Compound & Space group & Theory & Result \\
\hline
Sr3YFeO6 & R-3c & r2SCAN+U & elastic constant C11 187 GPa; elastic constant C12 71.1 GPa; elastic constant C13 53.0 GPa; elastic constant C33 293 GPa; elastic constant C44 57.1 GPa; elastic constant C14 8.6 GPa \\
Ca7Cu17O24 & Pm & r²SCAN & elastic constant C11 69.8 GPa; elastic constant C12 33.8 GPa; elastic constant C13 48.6 GPa; elastic constant C22 234 GPa; elastic constant C23 86.8 GPa; elastic constant C33 95.5 GPa \\
RhPtZn4 & C2/m & r²SCAN & elastic constant C44 77.3 GPa; elastic constant C55 47.1 GPa; elastic constant C66 71.4 GPa; elastic constant C15 29.2 GPa; elastic constant C25 7.3 GPa; elastic constant C35 -29.2 GPa \\
La4AuSn8 & Pmm2 & r²SCAN & elastic constant C11 114 GPa; elastic constant C12 40.0 GPa; elastic constant C13 41.3 GPa; elastic constant C22 97.7 GPa; elastic constant C23 45.0 GPa; elastic constant C33 69.5 GPa \\
Nd2Fe2O3Se2 & I4/mmm & r²SCAN & elastic constant C11 196 GPa; elastic constant C12 81.8 GPa; elastic constant C13 56.8 GPa; elastic constant C33 94.2 GPa; elastic constant C44 40.6 GPa; elastic constant C66 65.9 GPa \\
Lu3ScO6 & No. 148 & r²SCAN & elastic constant C11 284 GPa; elastic constant C12 102 GPa; elastic constant C13 127 GPa; elastic constant C33 231 GPa; elastic constant C44 72.9 GPa; elastic constant C14 -3.9 GPa \\
Pd5CuAl4 & No. 123 & r²SCAN & elastic constant C11 194 GPa; elastic constant C12 165 GPa; elastic constant C13 156 GPa; elastic constant C33 202 GPa; elastic constant C44 91.6 GPa; elastic constant C66 94.4 GPa \\
Cu2F5 & No. 2 & r²SCAN & elastic constant C44 46.0 GPa; elastic constant C55 42.1 GPa; elastic constant C66 29.7 GPa; elastic constant C14 -3.8 GPa; elastic constant C15 -3.2 GPa; elastic constant C16 7.7 GPa \\
AgAlMo2O8 & C2/c & r²SCAN & elastic constant C44 27.1 GPa; elastic constant C55 19.2 GPa; elastic constant C66 36.0 GPa; elastic constant C15 3.2 GPa; elastic constant C25 7.6 GPa; elastic constant C35 15.0 GPa \\
Mg8Rh2Au & C2/m & r²SCAN & elastic constant C11 103 GPa; elastic constant C12 39.7 GPa; elastic constant C13 41.6 GPa; elastic constant C22 108 GPa; elastic constant C23 54.8 GPa; elastic constant C33 127 GPa \\
Co2O3 & Pbca & r2SCAN+U & elastic constant C11 507 GPa; elastic constant C12 200 GPa; elastic constant C13 141 GPa; elastic constant C22 514 GPa; elastic constant C23 125 GPa; elastic constant C33 554 GPa \\
MgV4O4(PO4)4 & P-1 & r2SCAN+U & elastic constant C11 191 GPa; elastic constant C12 52.6 GPa; elastic constant C13 62.2 GPa; elastic constant C22 215 GPa; elastic constant C23 84.5 GPa; elastic constant C33 200 GPa \\